Computed values

Calculations on F incorporated on the Se sublattice in orthorhombic K3 Nb1 Se4 (Pnma) (Wyckoff 8d, x = 0.17, y = 0.57, z = 0.95, optimal growth conditions for forming this defect) with r2SCAN+rVV10 with HSE06 band edges (remark: further charges may be stable) yield a formation energy with Fermi level at valence band top (charge +1) of -0.49 eV and a formation energy with Fermi level at valence band top (charge 0) of 1.12 eV.

With r2SCAN with HSE06 band edges, we obtain for the Si vacancy in trigonal Al3 Ca3 Nb1 O14 Si2 (P321) (defect formation energy minimized over growth conditions) (remark: further charges may be stable) a formation energy with Fermi level at valence band top (charge 0) of 5.17 eV, a formation energy with Fermi level at valence band top (charge -1) of 7.83 eV, a formation energy with Fermi level at valence band top (charge -2) of 10.74 eV, a formation energy with Fermi level at valence band top (charge -3) of 14.71 eV and a formation energy with Fermi level at valence band top (charge -4) of 18.68 eV.

With r2SCAN with HSE06 band edges, we obtain for C on the O site in hexagonal Al1 C1 O1 Sc1 (P63mc) (defect formation energy minimized over growth conditions) (remark: further charges may be stable) a formation energy with Fermi level at valence band top (charge -1) of 3.77 eV and a formation energy with Fermi level at valence band top (charge -2) of 4.71 eV.

Calculations on the O vacancy in orthorhombic strontium bismuth niobium oxide (SrBi2Nb2O9) (Cmc21) (under growth conditions most conducive to the defect, on the 4a site at (0, 0.3, 0.46)) with r2SCAN with HSE06 band edges (remark: further charges may be stable) yield a formation energy with Fermi level at valence band top (charge +2) of -3.92 eV.

With r2SCAN with HSE06 band edges, we obtain for the Li vacancy in tetragonal Li8 N2 Se1 (I41md) (under growth conditions most conducive to the defect, on the 4a site at (0, 0, 0.42)) (remark: further charges may be stable) a formation energy with Fermi level at valence band top (charge 0) of 1.12 eV and a formation energy with Fermi level at valence band top (charge -1) of 1.94 eV.

Calculations on interstitial S in 3R-MoS2 (R3m) (in the growth that favours it most) with r2SCAN+rVV10 with HSE06 band edges yield a formation energy with Fermi level at valence band top (charge +2) of 3.93 eV, a formation energy with Fermi level at valence band top (charge +1) of 3.18 eV, a formation energy with Fermi level at valence band top (charge 0) of 3.07 eV and a formation energy with Fermi level at valence band top (charge -2) of 6.80 eV.

Calculations on interstitial Ca in tetragonal Ca2 Ge7 O16 (P-4b2) (defect formation energy minimized over growth conditions) with r2SCAN with HSE06 band edges (remark: further charges may be stable) yield a formation energy with Fermi level at valence band top (charge +2) of -6.01 eV.

Calculations on the Mg vacancy in monoclinic Mg1 Se3 Zn2 (Cc) (defect formation energy minimized over growth conditions) with r2SCAN with HSE06 band edges yield a formation energy with Fermi level at valence band top (charge +2) of 1.15 eV, a formation energy with Fermi level at valence band top (charge -1) of 2.73 eV and a formation energy with Fermi level at valence band top (charge -2) of 4.13 eV.

Calculations on the Se vacancy in tetragonal Ag2 Be1 Se4 Sn1 (I-42m) (defect formation energy minimized over growth conditions) with r2SCAN+rVV10 with HSE06 band edges (remark: further charges may be stable) yield a formation energy with Fermi level at valence band top (charge 0) of 0.97 eV.

With r2SCAN with HSE06 band edges, we obtain for N on O's site in rutile TiO2 (P42/mnm) (in the growth that favours it most) (remark: further charges may be stable) a formation energy with Fermi level at valence band top (charge +3) of -1.48 eV, a formation energy with Fermi level at valence band top (charge +2) of 0.03 eV, a formation energy with Fermi level at valence band top (charge +1) of 1.47 eV, a formation energy with Fermi level at valence band top (charge 0) of 2.42 eV and a formation energy with Fermi level at valence band top (charge -1) of 3.66 eV.

With r2SCAN with HSE06 band edges, we obtain for Mg incorporated on the La sublattice in tetragonal Bi1 Cu2 La1 O2 S2 (P4mm) (defect formation energy minimized over growth conditions) a formation energy with Fermi level at valence band top (charge 0) of 1.27 eV and a formation energy with Fermi level at valence band top (charge -1) of 1.29 eV.

With r2SCAN+rVV10 with HSE06 band edges, we obtain for Si incorporated on the P sublattice in rocksalt lanthanum monophosphide (Fm-3m) (defect formation energy minimized over growth conditions) a formation energy with Fermi level at valence band top (charge +3) of 2.03 eV, a formation energy with Fermi level at valence band top (charge +2) of 2.03 eV, a formation energy with Fermi level at valence band top (charge 0) of 1.06 eV and a formation energy with Fermi level at valence band top (charge -1) of 1.34 eV.

With r2SCAN with HSE06 band edges, we obtain for C incorporated on the N sublattice in orthorhombic calcium silicon nitride (Wyckoff position 8c at (0.15, 0.72, 0.04), growth conditions giving the defect its lowest formation energy) a formation energy with Fermi level at valence band top (charge +1) of 0.73 eV, a formation energy with Fermi level at valence band top (charge 0) of 1.88 eV and a formation energy with Fermi level at valence band top (charge -1) of 3.72 eV.

Calculations on N on Se's site in ScSiSe3 (R-3) (in the growth that favours it most) with r2SCAN+rVV10 with HSE06 band edges (remark: further charges may be stable) yield a formation energy with Fermi level at valence band top (charge +1) of 2.08 eV and a formation energy with Fermi level at valence band top (charge -1) of 3.79 eV.

With r2SCAN+rVV10 with HSE06 band edges, we obtain for F on Se's site in YMgAlSe4 (Imma) (site 8h at 0 0.01 0.75, in the growth that favours it most) a formation energy with Fermi level at valence band top (charge +1) of -0.53 eV and a formation energy with Fermi level at valence band top (charge 0) of 0.85 eV.

With r2SCAN with HSE06 band edges, we obtain for As on Ge's site in Ag2GeO3 (P212121) (in equilibrium with the phases into which the crystal would decompose) a formation energy with Fermi level at valence band top (charge 0) of 1.07 eV.